film of hexagonal NbN(101̄0) on cubic ErNiSb(110) by r2SCAN+rVV10 => shortest nearest-neighbor distance across the interface 1.93 Å, interface dipole 1.93 eV
C10H12Cl2CuO6 in C2/c by r2SCAN+rVV10 => mean-field estimate of the ordering temperature 19 K, Curie–Weiss θ -19 K, energy span of the magnon dispersion 9.9 meV, maximum magnon velocity 11 km s⁻¹
orthorhombic Zn₂Ag₁₀La in Fmmm by r²SCAN => La 5d contribution to N(E_F) in states per eV per La atom 1.14, La 4f contribution to N(E_F) in states per eV per La atom 0.13, Ag 4d contribution to N(E_F) in states per eV per Ag atom 0.044, Zn 3d contribution to N(E_F) in states per eV per Zn atom 0.008
trigonal MoTaSnS₆ in P3m1 by rev-vdW-DF2 => cell volume per atom 20 Å3/atom
Pt5Sn2 in P4/mmm, Bi substituting for Sn (12-fold site), 12.5% Bi by LDA => N(E) within ~0.4 eV of E_F 0.320 states/eV per atom
trigonal Ni₂SnSe₃ in P3̄m1, (0001) surface, 5.1 Å thick film by r²SCAN => average nearest-neighbor distance 2.395 Å, height difference between the highest and lowest nuclei in the film 3.178 Å, minimum interatomic distance 2.348 Å
film of trigonal MgCl₂(0001) on orthorhombic ThS₂(100), lattice match 2 by r2SCAN+rVV10 => work of separation per unit area 0.164 J m⁻², shortest nearest-neighbor distance across the interface 3.32 Å, interface dipole -0.0589 eV
monoclinic ordered Sr₀.₅Ca₀.₅TiGeO₅ in P2₁ by r²SCAN => ρ 4.41 g/cm3, energy relative to competing phases 0 meV/atom, atomisation energy per atom 5.95 eV/atom
cementite-type Cr₃C by r²SCAN => Cr 3d contribution to N(E_F) in states per eV per Cr atom 0.74, C 2p contribution to N(E_F) in states per eV per C atom 0.063
tetragonal PtK₅O₂Te in P4/mmm by r2SCAN+rVV10 => d_NN(Pt–O) 1.93 Å, d_NN(K–O) 2.60 Å, d_NN(K–Te) 3.62 Å
MgTaRuRh in F-43m by r²SCAN => stiffness matrix element C11 375 GPa, stiffness matrix element C12 134 GPa, stiffness matrix element C44 107 GPa
TlSc3(BO3)4 in R32 by r2SCAN shifted to the HSE06 gap => long-wavelength refractive index 1.92, clamped-ion dielectric permittivity ε(∞) 3.70, RI at 589 nm 1.98, double refraction at long wavelengths 0.111, birefringence (λ = 589 nm) 0.136, V-number 18